Computed values

1. Zr2MoZn (P4/mmm): DFT (r2SCAN) bulk modulus 123 GPa